Simulation summary

## OsSe$_{2}$Br$_{12}$ (space group C2/m)
r²SCAN+rVV10 shifted to the HSE06 gap results
theoretical onset above band gap: 0.03 eV
onset of direct absorption at 10 per μm: 1.38 eV
direct absorption at 589 nm: 3.6 per μm
efficiency of an ideal solar cell 0.5 μm thick by direct absorption: 23.0 %